DFT results

| crystal | space group | theory | CBM effective mass [m_e] |
|---|---|---|---|
| Cs$_2$La$_2$Ti$_3$O$_{10}$ | Fmm2 | DFT-r2SCAN | 0.79 |
| CsP2IO8 | C2/m | DFT-r2SCAN | 1.10 |
| Mg$_4$HfN$_4$ | P$\bar{4}$3m | r2SCAN, without spin-orbit coupling, over all directions | 0.49 |
| C$_7$H$_{19}$Cl$_2$N$_3$OPtS | Cc | r2SCAN+rVV10 | 4.20 |
| Ba$_3$Ca$_3$Bi$_2$SbH$_3$ | R32 | DFT-PBEsol | 0.28 |
| RbNaZrBr$_6$ | P$\bar{3}$1c | r2SCAN+rVV10 | 9.30 |
| Rb$_2$KUO$_4$ | C2/m | r2SCAN+U | 16.00 |
| K$_2$FePuO$_6$ | Fm$\bar{3}$m | r2SCAN+U | 3.50 |